Computed values

* Pmc21 AlInN2(110) [wurtzite (10-10)] on R-3m RbLuS2(0001): r2SCAN+rVV10 work of separation 0.367 J/m², shortest distance across 3.00 Å, interface dipole 2.17 eV
* film of rhombohedral AlF₃(101̄4) on tetragonal Ga₂AsP(100) [zincblende (110)]: r2SCAN+rVV10 work of separation 0.646 J/m², shortest distance across 2.05 Å, interface dipole 1.52 eV
* film of cubic CsPbCl₃(110) on cubic GaAs(110): r2SCAN+rVV10 work of separation 0.432 J/m², shortest distance across 2.35 Å, interface dipole -0.622 eV
* F-43m InAs(110) on F-43m ScNiSb(110): r2SCAN+rVV10 work of separation 1.96 J/m², shortest distance across 2.40 Å, interface dipole 0.215 eV
* Fm-3m Co2MnSi(111) on P63/mmc Zr2InN(0001): r2SCAN+rVV10 work of separation 4.46 J/m², shortest distance across 2.38 Å, contact potential -0.94 eV
* film of fcc Pt(111) on tetragonal TiAlN₂(110) [rock salt (100)], lattice match 4: r2SCAN+rVV10 work of separation 3.32 J/m², shortest distance across 2.39 Å, contact potential 3.29 eV
* film of fcc Au(111) on hexagonal Hf₅Si₃(0001): r2SCAN+rVV10 work of separation 4.02 J/m², shortest distance across 2.47 Å, contact potential 2.09 eV
* film of Ta(110) on Pt-terminated PtCoO₂(0001) (delafossite structure): r2SCAN+rVV10 (remark: this method failed its lab check) work of separation 7.51 J/m², work of adhesion (at most twice the metal's surface energy) 5.72 J/m², contact angle 0 degrees
* film of SnSe(010) (Cmcm) on cubic CrN(100): r2SCAN+rVV10 work of separation 1.11 J/m², shortest distance across 2.78 Å, interface dipole -0.11 eV
* film of orthorhombic Cu₃Sn(100) on tetragonal CuGaTe₂(110): r2SCAN+rVV10 (remark: this method failed a lab check: work of separation) work of separation 0.81 J/m²
* film of hexagonal Re(0001) on cubic BAs(110): r2SCAN+rVV10 (remark: this method failed a lab check: work of separation) work of separation 3.02 J/m²
* film of hexagonal MoSe₂(0001) on trigonal Ag₂BaS₂(0001): r2SCAN+rVV10 work of separation 0.50 J/m², shortest distance across 2.86 Å, interface dipole -0.32 eV
* film of hexagonal Ta₂AlC(0001) on hexagonal GaN(101̄0): r2SCAN+rVV10 (remark: this method failed a lab check: work of separation) work of separation 3.86 J/m²
* film of HfO₂(001) (Pbca) on tetragonal ZnP₂(001): r2SCAN+rVV10 work of separation 0.786 J/m², shortest distance across 2.00 Å, interface dipole 0.546 eV
* film of NaCl-type HoAs(100) on L12 VIr₃(100): r2SCAN+rVV10 work of separation 3.15 J/m², shortest distance across 2.53 Å, contact potential -1.13 eV
* film of δ-Ni₂Si(100) on PbFCl-type BaHBr(001): r2SCAN+rVV10 (remark: this method failed a lab check: work of separation) work of separation 0.716 J/m²